At the r²SCAN level, a neutral vacant N site (Va_{N}) (site 5 of 5) in ordered In0.8Al0.2N (No. 8) (30-atom cell) (remark: doubtful: the result may have an error that comes from the set-up or the analysis) shows a mean outward relaxation of the nearest neighbours around the defect of 0.258 Å.

At the r2SCAN+rVV10 level, Hg2SnSiAs4 (I-4) (at 600 K) shows a cubic-to-harmonic force ratio in percent at classical thermal displacements of 27, a percentage contribution of four-phonon processes to the scattering of heat-carrying phonons of 45 and a percent of lattice heat conduction due to interband phonon tunneling of 29.

According to r2SCAN+rVV10, Cs2GeTe2S (No. 12) has a S NQCC (absolute value) of 25.6 MHz and a frequency of the uppermost S NQR line of 13.3 MHz.

At the r²SCAN level, Sr2PdCu4Ga3 (No. 115) shows an imaginary part of the dielectric constant due to interband transitions at 3 eV of 6.0 and an imaginary part of the dielectric constant due to interband transitions at 5 eV of 4.8.

At the r2SCAN+U level, LuNiO2 (No. 12) shows a magnetization M of 0.0 μB per atom.

At the r²SCAN level, LaAgAuSi2 (No. 119) shows a 11 component of the elastic stiffness tensor in Voigt notation of 178 GPa, a 12 component of the elastic stiffness tensor in Voigt notation of 56.6 GPa, a 13 component of the elastic stiffness tensor in Voigt notation of 82.0 GPa, a 33 component of the elastic stiffness tensor in Voigt notation of 181 GPa, a 44 component of the elastic stiffness tensor in Voigt notation of 76.3 GPa and a 66 component of the elastic stiffness tensor in Voigt notation of 46.8 GPa.

At the r²SCAN level, Mn2Au4Zn3 (No. 12) shows a Mn 3d orbital occupancy per atom of 5.5, a mean energy of the filled manganese 3d states measured from the Fermi level of -3.51 eV, an Au 5d orbital occupancy per atom of 9.7, a mean energy of the filled gold 5d states measured from the Fermi level of -5.21 eV, a Zn 3d orbital occupancy per atom of 10 and a mean energy of the filled zinc 3d states measured from the Fermi level of -7.83 eV.

At the r²SCAN level, ErIr3B2 (P6/mmm) shows a bulk modulus K of 269 GPa.

At the r²SCAN level, Ti2O (No. 58) shows a reflectivity at 450 nm of 50 %, a reflectivity at 550 nm of 53 %, a reflectivity at 633 nm of 51 % and a reflectivity at 650 nm of 51 %.

At the HSE06 level, O-site C (C_{O}) in Pd(NO3)2 (No. 14) (site 4e at 0.33 0.19 0.96) shows a (+1/0) charge transition level above the VBM of 0.32 eV, a (+1/0) charge transition level below the CBM of 3.22 eV, a (0/-1) charge transition level above the VBM of 2.14 eV and a (0/-1) charge transition level below the CBM of 1.40 eV.

At the r²SCAN level, PdB2O4 (No. 122) shows an E_above_hull of 0.0 meV atom⁻¹, an E_coh of 5.97 eV/atom and a mass per unit volume of 4.91 g/cc. In the lab, it shows a density of 4.92 g/cm³ (CuB2O4 type, single crystal, calculated from lattice parameters, X-ray).

At the r²SCAN level, Rh2In2Sn (No. 164) shows an E_f of -0.5 eV/atom.

At the r²SCAN level, Ti2Ni8IrPtAl4 (P4/mmm) shows a mass per unit volume of 9.08 g/cc, an E_compound − E_competing phases of 46 meV atom⁻¹, an E_coh of 5.24 eV/atom and a DOS at the Fermi level of 0.36 per eV per atom.

According to r2SCAN+rVV10, LaGeI (No. 164) has a volume of 32 Å^3/atom.

At the r2SCAN+rVV10 level, As-Se-Ge glass (40 at.% Se and 13 at.% Ge, balance As) (remark: a learned potential made the glass; its conductivities tend to be high) shows a minimum thermal conductivity at 300 K (Cahill-Pohl model) of 0.30 W/(m K), a high-T Cahill-Watson-Pohl minimum thermal conductivity of 0.30 W/(m K), a longitudinal elastic wave speed of 2.42 km s⁻¹ and a v_T of 1.31 km s⁻¹.

At the r2SCAN + SOC level, electrons as charge carriers in InSbSe (No. 6) shows a peak relaxation-time-normalized power factor at 300 K of 8.6 ×10¹⁰ W/(m K² s), a peak relaxation-time-normalized power factor at 600 K of 28 ×10¹⁰ W/(m K² s) and a peak relaxation-time-normalized power factor at 900 K of 50 ×10¹⁰ W/(m K² s).